Simulation summary

BaMo₄O₁₆P₂ (space group I4̄2m), carbon-on-oxygen substitution, Wyck. 8i, x/a = 0.13, y/b = 0.13, z/c = 0.59 / DFT-HSE06 (remark: further charges may be stable) / acceptor ionization energy (1-/0) 2.22 eV / (1-/0) thermodynamic transition level below the conduction band edge 0.99 eV / (2-/1-) thermodynamic transition level above the valence band edge 3.11 eV / (2-/1-) thermodynamic transition level below the conduction band edge 0.10 eV
antiperovskite CCo₃Mg(100) surface, outermost layer Co₂C, subsurface MgCo and, on the other side, outermost layer MgCo, subsurface Co₂C / DFT-r2SCAN / surface energy averaged over both terminations 2.07 J/m2 / average isotropic surface stress (positive = tensile) 2.7 N/m
C₄GeHfTi₂ (space group P3m1) / PET-OMat-S (machine-learned potential) / formation energy from the elements -0.07 eV per atom
BaCl₆Pt (space group C2/c), chlorine interstitial / r2SCAN+rVV10 with HSE06 band edges / (0/1+) thermodynamic transition level above the valence band edge 1.77 eV / donor ionization energy (0/1+) 1.33 eV / acceptor ionization energy (1-/0) 2.14 eV / (1-/0) thermodynamic transition level below the conduction band edge 0.96 eV
BaH₄Pt (space group Immm), T/K = 300 / DFT-r2SCAN / size of cubic forces relative to harmonic forces in per cent for classical thermal motion 20
MgRhGe2 (space group Cmcm) / DFT-r2SCAN / bulk modulus B 108 GPa
CaLa2Te4 (space group I-42d) / r2SCAN+rVV10 shifted to the HSE06 gap / theoretical onset energy in excess of the band gap E_g 0.23 eV / direct absorption onset at α = 10 μm⁻¹ 2.44 eV / α_dir(589 nm) 1.4 per μm / theoretical maximum power conversion efficiency of a 0.5 μm thick solar cell from direct absorption 19.7 %
Al₂C₅N₂Si₅ (space group R3m) / r2SCAN+rVV10 / magnetic moment 0.00 μB/atom
amorphous 90TiO₂–10SiO₂ (mol%) / r2SCAN+rVV10 (remark: a learned potential made the glass; this method failed its lab check; its conductivities tend to be low) / harmonic (Allen-Feldman) thermal conductivity at 600 K 1.39 W/m·K
Al₂Cu₃PdZr₂ (space group P3m1) / DFT-HSE06 / D(E) averaged from about 0.2 eV below to about 0.2 eV above E_F 0.269 states/eV per atom
NaVOF4 (space group P21/c) / DFT-r2SCAN / average Bader volume of Na 8.7 Å³ / average Bader volume of V 6.3 Å³ / average Bader volume of O 16.9 Å³ / average Bader volume of F 15.1 Å³
IrTaTiV (space group F4̄3m) / DFT-r2SCAN / unscreened free-electron (Drude) plasma energy 4.22 eV / ħω of the lowest plasmon 14.66 eV / percentage of solar radiation absorbed by an opaque slab 40 % / light transmittance τ_v of a 10 nm layer 14 % / ⟨ε_2^inter⟩ (800–2500 nm) 38
NiPSe (space group P2₁3) / DFT-r2SCAN / Ni 3d projected DOS at the Fermi level (states/eV per Ni atom) 0.78 / P 3p projected DOS at the Fermi level (states/eV per P atom) 0.28 / Se 4p projected DOS at the Fermi level (states/eV per Se atom) 0.37
ordered In₀.₈₇₅Ga₀.₁₂₅Se (space group R3m), atomically thin sheet, 2-layer slab / r2SCAN+D3(BJ) (remark: doubtful) / surface electron affinity (EA) 4.45 eV
hcp Eu (space group P6₃/mmc) / DFT-r2SCAN / density of states at the Fermi level 1.60 per eV per atom
AgNi₂Pt₉ (space group P4/mmm) / DFT-r2SCAN / minimum Ni–Pt interatomic distance 2.70 Å / distance between nearest platinum atoms 2.71 Å / minimum Pt–Ag interatomic distance 2.75 Å
AgCa₂In₅ (space group I4/mmm) / DFT-r2SCAN / formation energy from the elements -0.36 eV per atom
chalcopyrite CuInTe₂, under biaxial strain of -1.5% in the (110) plane, other dimensions fixed / PET-OMAD-S (machine-learned potential) (remark: without LO-TO splitting) / highest optical phonon frequency at Γ 196 cm^-1
CaIrRh₃Y (space group R3m) / DFT-HSE06 / lowest zone-center optical phonon frequency (negative if imaginary) 71.66 cm^-1
H₂RuThZn(101̄1) surface (space group P6₃/mmc) / DFT-PBEsol / electron work function 3.46 eV
HgS₂TeZn₂ (space group P3m1) / DFT-r2SCAN / theoretical bandgap 0.00 eV
CaOSZn (space group P6₃mc), calcium vacancy defect / DFT-HSE06 (remark: further charges may be stable) / (2-/4+) thermodynamic transition level above the valence band edge 1.19 eV / (2-/4+) thermodynamic transition level below the conduction band edge 2.85 eV
Sc₂Te₃ (space group C2/m) / r2SCAN+rVV10 / bulk modulus B 43 GPa
Al₃PtSc₄ (space group P4/mmm) / DFT-r2SCAN / elastic constant C11 122 GPa / elastic constant C12 89.6 GPa / elastic constant C13 78.4 GPa / elastic constant C33 116 GPa / elastic constant C44 79.7 GPa / elastic constant C66 87.2 GPa